First-principles data

compound & space group & functional & GBT spin-spiral energy gain ΔE vs. the lowest collinear state [meV per magnetic atom] & spin-spiral wavelength λ (generalised Bloch theorem) [angstrom] \\
\hline
Mn2Ca2LiP3 & No. 63 & LDA+U, by the generalised Bloch theorem & 6.1 & 16 \\